{"compound": "SrAlSbO4", "space_group": "P21/c", "method": "DFT-r2SCAN", "magnetic moment [μB per formula unit]": 0.00}
{"compound": "Tl8Cd3Zn9Te16", "space_group": "P1", "method": "DFT-r2SCAN", "magnetic moment [μB per formula unit]": 0.00}
{"compound": "Cr(OH)2F·H2O", "space_group": "P2_1", "method": "r2SCAN+U+rVV10", "magnetic moment [μB per formula unit]": 0.00}
{"compound": "iron(II) oxide", "space_group": "C2/m", "method": "DFT-r2SCAN", "magnetic moment [μB per formula unit]": 0.00}
{"compound": "CuSn2As3", "space_group": "I-4m2", "method": "r2SCAN+rVV10", "magnetic moment [μB per formula unit]": 0.00}
{"compound": "CrBr3", "space_group": "R-3", "method": "optB86b-vdW", "magnetic moment [μB per formula unit]": 3.0}
{"compound": "Y2PdIn", "space_group": "Fm-3m", "method": "DFT-PBEsol", "magnetic moment [μB per formula unit]": 0.00}
{"compound": "K2W3Mo3Se6", "space_group": "Pm", "method": "r2SCAN+rVV10", "magnetic moment [μB per formula unit]": 0.00}
{"compound": "MgAl5O8", "space_group": "F-43m", "method": "DFT-r2SCAN", "magnetic moment [μB per formula unit]": 0.00}
{"compound": "Y2C3Sb", "space_group": "C2/m", "method": "r2SCAN+rVV10", "magnetic moment [μB per formula unit]": 0.00}
{"compound": "Ir19Al17Si25", "space_group": "I-4m2", "method": "DFT-r2SCAN", "magnetic moment [μB per formula unit]": 0.00}
{"compound": "Th2ZrN4", "space_group": "Pbam", "method": "DFT-r2SCAN", "magnetic moment [μB per formula unit]": 0.00}